DFT results

crystal; symmetry; theory; E_hull [meV/atom]; E_coh per atom [eV/atom]; DOS at EF [per eV per atom]; unrenormalised electronic heat capacity coefficient [mJ/(mol K²)]; crystal density [g/cm3]; spin-orbit-corrected formation energy per atom [eV/atom]
Ge1 Sn3 Te4; P4/mmm, No. 123; r²SCAN+rVV10; 31; 3.26; 0.008; 0.144; 6.42; -0.187